Simulation summary

rhombohedral TiCr2Co9 (R3m) / r2SCAN + SOC / spin magnetisation: 0.44 T
trigonal SrFeTeO6 (P-31c) / r2SCAN + SOC / spin magnetisation: 0.38 T
triclinic Ni8Pd2Cu (P-1) / r2SCAN + SOC / spin magnetisation: 0.60 T